DFT results

With PBEsol, we obtain for ZrTiC2 [Pmmn] a formation enthalpy of -0.86 eV/atom.
Calculations on SnTe4 [R-3m] with rev-vdW-DF2 yield a formation enthalpy of -0.08 eV/atom.
With r2SCAN, we obtain for YCu2O4 [I41/a] a formation enthalpy of -1.91 eV/atom.
With r2SCAN, we obtain for Ag13Ga5 [Pm] a formation enthalpy of -0.01 eV/atom.